Calculated properties

Zn11PtCa [C2/m, no. 12]; r2SCAN meta-GGA; energy above the convex hull: 39 meV atom⁻¹; cohesive energy: 2.11 eV per atom; electronic DOS g(E_F): 0.30 per eV per atom; bare electronic specific heat coefficient γ: 9.2 mJ/(mol K²); D_calc: 7.88 g/cm³; formation energy per atom including spin-orbit coupling: -0.259 eV per atom
RuTeS [P2_13, no. 198]; r2SCAN+rVV10, harmonic, at constant volume; r2SCAN harmonic phonon heat capacity at 298 K: 67.2 J/(mol K)
OsCrLi2O6 [P2_1/c, no. 14]; r2SCAN meta-GGA; energy above the convex hull: 66 meV atom⁻¹; cohesive energy: 4.96 eV per atom; electronic DOS g(E_F): 0.17 per eV per atom; bare electronic specific heat coefficient γ: 4.1 mJ/(mol K²); D_calc: 6.29 g/cm³; formation energy per atom including spin-orbit coupling: -1.783 eV per atom
Sc3PS2 [Immm, no. 71], temperature: 300; PET-OMAD, anharmonic (SCPH), at 300 K, on a structure that the potential relaxed and DFT didn't; equilibrium volume at room temperature (SCPH, MLIP): 17.62 Å³/atom; MLP-based SCPH phonon entropy S_ph at room temperature: 145.2 J/(mol K)
Ni2YLaSi4 [Amm2, no. 38]; r2SCAN meta-GGA; energy above the convex hull: 8 meV atom⁻¹; cohesive energy: 5.35 eV per atom; electronic DOS g(E_F): 0.36 per eV per atom; bare electronic specific heat coefficient γ: 6.80 mJ/(mol K²); D_calc: 5.56 g/cm³
andalusite (Al2SiO5); r2SCAN meta-GGA; lattice vibrational entropy at 50 K: 1.6 J/(mol K); lattice vibrational entropy at 100 K: 12.8 J/(mol K); lattice vibrational entropy at 200 K: 51.2 J/(mol K); lattice vibrational entropy at 298 K: 92.8 J/(mol K); lattice vibrational entropy at 600 K: 196.8 J/(mol K); lattice vibrational entropy at 1000 K: 289.6 J/(mol K) [measured: standard entropy = 91.6 J/(mol K) (andalusite, 298 K)]
InCuTeS [Cc, no. 9]; r2SCAN+rVV10; C_V,m at 50 K: 38.4 J/(mol K); C_V,m at 100 K: 67.2 J/(mol K); C_V,m at 200 K: 88.4 J/(mol K); C_V,m at 298 K: 94.0 J/(mol K); C_V,m at 600 K: 98.4 J/(mol K); C_V,m at 1000 K: 99.2 J/(mol K)
Pd8HfMg2 [C2/m, no. 12]; r2SCAN meta-GGA; energy above the convex hull: 55 meV atom⁻¹; cohesive energy: 4.48 eV per atom; electronic DOS g(E_F): 0.46 per eV per atom; bare electronic specific heat coefficient γ: 12.0 mJ/(mol K²); D_calc: 10.43 g/cm³; formation energy per atom including spin-orbit coupling: -0.610 eV per atom
Mn3CoN4 [C2/m, no. 12]; r2SCAN, quasi-harmonic to first order, at constant pressure, with the electrons' part, if any; r2SCAN isobaric heat capacity at room temperature: 168.0 J/(mol K)
Ce3Na5O8 [R-3m, no. 166]; r2SCAN+U; energy above the convex hull: 32 meV atom⁻¹; electronic DOS g(E_F): 0.58 per eV per atom; bare electronic specific heat coefficient γ: 21.9 mJ/(mol K²); D_calc: 4.73 g/cm³
ordered Hg0.5Cd0.5S [Pna2_1, no. 33]; r2SCAN+rVV10; lattice vibrational entropy at 50 K: 19.4 J/(mol K); lattice vibrational entropy at 100 K: 37.0 J/(mol K); lattice vibrational entropy at 200 K: 63.2 J/(mol K); lattice vibrational entropy at 298 K: 81.2 J/(mol K); lattice vibrational entropy at 600 K: 114.8 J/(mol K); lattice vibrational entropy at 1000 K: 140.0 J/(mol K)
GaCo2V [P4/mmm, no. 123], P4/mmm-ordered, unlike-pair fraction 33%; PBEsol+DMFT; Sommerfeld coefficient γ: 35.584 mJ/(mol K²)
GaCo6B2 [Immm, no. 71]; r2SCAN meta-GGA; energy above the convex hull: 75 meV atom⁻¹; cohesive energy: 4.94 eV per atom; electronic DOS g(E_F): 0.74 per eV per atom; bare electronic specific heat coefficient γ: 15.66 mJ/(mol K²); D_calc: 8.53 g/cm³
GaNiNb [P-6m2, no. 187]; r2SCAN meta-GGA; energy above the convex hull: 83 meV atom⁻¹; cohesive energy: 5.00 eV per atom; electronic DOS g(E_F): 0.51 per eV per atom; bare electronic specific heat coefficient γ: 3.60 mJ/(mol K²); D_calc: 8.60 g/cm³
PtBi2 [Fm-3m, no. 225]; r2SCAN meta-GGA; directionally averaged linear coefficient of thermal expansion (CTE) at room temperature: 12.68 ×10⁻⁶ K⁻¹; thermodynamic Grüneisen parameter γ_th at room temperature: 2.289; C_p at room temperature: 76.53 J/(mol K); third-law entropy at 298.15 K: 150.21 J/(mol K) [measured: PtBi2 (α): linear thermal expansion coefficient = 11 10⁻⁶/K (293 K)]
Ir3Rh2Fe4 [C2/m, no. 12]; r2SCAN meta-GGA; energy above the convex hull: 76 meV atom⁻¹; cohesive energy: 5.78 eV per atom; electronic DOS g(E_F): 0.61 per eV per atom; bare electronic specific heat coefficient γ: 12.96 mJ/(mol K²); D_calc: 13.95 g/cm³; formation energy per atom including spin-orbit coupling: -0.122 eV per atom
V4MoMn5 [P4/mmm]; r2SCAN meta-GGA; energy above the convex hull: 52 meV atom⁻¹; cohesive energy: 4.18 eV per atom; electronic DOS g(E_F): 0.71 per eV per atom; bare electronic specific heat coefficient γ: 16.7 mJ/(mol K²); D_calc: 7.14 g/cm³
In3Pd12Mo [P4/mmm, no. 123]; r2SCAN meta-GGA; energy above the convex hull: 15 meV atom⁻¹; cohesive energy: 4.26 eV per atom; electronic DOS g(E_F): 0.45 per eV per atom; bare electronic specific heat coefficient γ: 17.1 mJ/(mol K²); D_calc: 11.36 g/cm³
FeLuY2O [P4/mmm, no. 123], at 15 gigapascals; PBEsol+DMFT; Sommerfeld coefficient γ: 49.120 mJ/(mol K²)
Ni2KTe2 [I4/mmm, no. 139]; PBEsol+DMFT; Sommerfeld coefficient γ: 17.625 mJ/(mol K²)
Zn6Fe6Sc [Immm, no. 71]; r2SCAN meta-GGA; energy above the convex hull: 128 meV atom⁻¹; cohesive energy: 3.15 eV per atom; electronic DOS g(E_F): 0.77 per eV per atom; bare electronic specific heat coefficient γ: 23.5 mJ/(mol K²); D_calc: 7.17 g/cm³
a-Co73Nb16Si11; r2SCAN meta-GGA (remark: a learned potential made the glass); lattice vibrational entropy at room temperature: 3.52 k_B per atom; zero-point energy (ZPE): 37.7 meV atom⁻¹
Al3Ga2SrBa2 [P6_3/mmc, no. 194]; r2SCAN meta-GGA; energy above the convex hull: 45 meV atom⁻¹; cohesive energy: 3.18 eV per atom; electronic DOS g(E_F): 0.46 per eV per atom; bare electronic specific heat coefficient γ: 8.72 mJ/(mol K²); D_calc: 4.38 g/cm³
Al3Au4Y [P4/mmm, no. 123]; r2SCAN meta-GGA; energy above the convex hull: 105 meV atom⁻¹; cohesive energy: 4.12 eV per atom; electronic DOS g(E_F): 0.45 per eV per atom; bare electronic specific heat coefficient γ: 8.56 mJ/(mol K²); D_calc: 10.34 g/cm³; formation energy per atom including spin-orbit coupling: -0.565 eV per atom
Ta6YC3S6 [C2/m, no. 12]; r2SCAN meta-GGA; energy above the convex hull: 9 meV atom⁻¹; cohesive energy: 7.00 eV per atom; electronic DOS g(E_F): 0.23 per eV per atom; bare electronic specific heat coefficient γ: 8.8 mJ/(mol K²); D_calc: 8.69 g/cm³; formation energy per atom including spin-orbit coupling: -1.222 eV per atom
CaCsP3O9 [Pnma, no. 62]; r2SCAN meta-GGA; lattice vibrational entropy at 50 K: 38 J/(mol K); lattice vibrational entropy at 100 K: 98 J/(mol K); lattice vibrational entropy at 200 K: 199 J/(mol K); lattice vibrational entropy at 298 K: 281 J/(mol K); lattice vibrational entropy at 600 K: 468 J/(mol K); lattice vibrational entropy at 1000 K: 629 J/(mol K)
InZnAgTi [P4mm, no. 99]; PBEsol+DMFT; Sommerfeld coefficient γ: 8.132 mJ/(mol K²)
Al2ZnSr2 [C2/m, no. 12]; r2SCAN meta-GGA; energy above the convex hull: 51 meV atom⁻¹; cohesive energy: 2.68 eV per atom; electronic DOS g(E_F): 0.58 per eV per atom; bare electronic specific heat coefficient γ: 6.85 mJ/(mol K²); D_calc: 3.55 g/cm³
ZrCu2Cd [Fm-3m]; r2SCAN meta-GGA; energy above the convex hull: 2 meV atom⁻¹; cohesive energy: 3.81 eV per atom; electronic DOS g(E_F): 0.33 per eV per atom; bare electronic specific heat coefficient γ: 3.16 mJ/(mol K²); D_calc: 8.58 g/cm³
CuAg2Cs3F9 [P-3m1, no. 164]; r2SCAN meta-GGA; energy above the convex hull: 18 meV atom⁻¹; cohesive energy: 3.48 eV per atom; electronic DOS g(E_F): 0.20 per eV per atom; bare electronic specific heat coefficient γ: 6.9 mJ/(mol K²); D_calc: 5.68 g/cm³
Re13Fe3 [Amm2], on the lattice of Mn13Fe3; PBEsol+DMFT; Sommerfeld coefficient γ: 28.77 mJ/(mol K²)
AuTa [P4/nmm, no. 129]; PET-OMAD-S (machine-learned potential); wavenumber of the lowest-lying optical phonon at the Brillouin zone centre (negative if imaginary): 55.28 cm-1; directionally averaged linear coefficient of thermal expansion (CTE) at room temperature: 8.235 ×10⁻⁶ K⁻¹; thermodynamic Grüneisen parameter γ_th at room temperature: 1.986; C_p at room temperature: 49.28 J/(mol K); third-law entropy at 298.15 K: 84.66 J/(mol K)